When unstrained CrN (orthorhombic, Pnma) is measured, the ordered moment is 2.4 μB (for Cr).
Task: estimate the r2SCAN meta-GGA result for chromium(III) nitride (space group I4/mmm) (+2% equibiaxial strain in (110), other strain components zero).
Answer: electronic density of states near the Fermi level (within about 0.4 eV) 0.129 states/eV per atom, largest single-site spin moment (m_max) 2.703 Bohr magnetons, strain energy 15.38 meV atom⁻¹ and average of the two in-plane principal stresses (tension taken as positive) 13.04 GPa

Task: estimate the r2SCAN meta-GGA result for Tb3NS3 (space group Pnma).
Answer: electric field gradient Vzz at N 1.10 ×10²¹ V/m², N-site field-gradient asymmetry parameter 0.78, unsigned quadrupole coupling constant (QCC) of N 0.544 MHz and maximum nitrogen nuclear quadrupole resonance (NQR) frequency 0.514 MHz

Task: estimate the r2SCAN meta-GGA result for Mg6RhAu3 (space group P21/m).
Answer: average Bader charge of Mg 1.55 e, average Bader charge of Rh -2.94 e and average Bader charge of Au -2.12 e

Q: What does r2SCAN meta-GGA give for NbPt2 (space group Immm) (absolute temperature 300 K) (remark: metallic, and in good metals electrons carry most of the heat; the lattice part leaves out scattering by electrons, so may be too high)?
A: The κel at 300 K from the Wiedemann–Franz relation is 59 W m-1 K-1, the κL,a is 13 W m-1 K-1, the κ_lat (b axis) is 8.1 W m-1 K-1 and the c-axis phonon thermal conductivity kph is 6.8 W m-1 K-1.